{"compound": "thallous telluride", "space_group": "C2/c", "method": "DFT-PBEsol", "unit cell volume (132 atoms) [Å³]": 4227}
{"compound": "In5GaSe5S", "space_group": "P3m1", "method": "SevenNet-l3i5+D3(BJ) (machine-learned potential)", "unit cell volume (12 atoms) [Å³]": 339.3}
{"compound": "Ti2Se", "space_group": "Pnma", "method": "DFT (r2SCAN)", "unit cell volume [Å³]": 583.9, "number of formula units Z": 12}
{"compound": "Y6GeSe2S3", "space_group": "C2/m", "method": "DFT (r2SCAN)", "unit cell volume [Å³]": 547.7, "number of formula units Z": 2}
{"compound": "Lu3ScC3", "space_group": "Cc", "method": "DFT-PBEsol", "unit cell volume (Z = 4) [Å³]": 410.3}
{"compound": "Ba3Sr3Zn2CdGe3", "space_group": "Imm2", "method": "hybrid DFT (HSE06)", "unit cell volume (Z = 2) [Å³]": 763.8, "volume per atom [Å³]": 31.83}
{"compound": "Sc2SnTe4", "space_group": "Cmmm", "method": "PET-OMat-S (machine-learned potential)", "unit cell volume (Z = 2) [Å³]": 420.0}
{"compound": "(SF3)(AsF6)", "space_group": "P63", "method": "PBE+D3", "unit cell volume (Z = 2) [Å³]": 354.2}